With DFT-r2SCAN, we obtain for rhombohedral Sr2As (strontium arsenide) (R-3m) a net magnetization of 0.00 Bohr magnetons per atom.

With DFT-PBEsol, we obtain for tetragonal intermetallic Ta2RhAl5 (P4/mmm) a lowest optical-branch frequency at the BZ center (negative for an imaginary mode) of 82.63 cm^-1, an e-ph resistivity at 300 K (I ∥ ab) of 72.64 μΩ-cm, a phonon resistivity ρph parallel to c at T = 300 K of 64.28 μΩ-cm, an electron-phonon interaction constant lambda of 0.841 and a 300 K electron mean free path of 3.188 nm.

With DFT-r2SCAN, we obtain for triclinic Ra3Ga3NbSi2O14 (P1) an enthalpy of formation of -2.79 eV per atom.

Calculations on Ba2HgCd2Bi3 (Cmcm) with r²SCAN+rVV10 yield an enthalpy of formation of -0.60 eV per atom.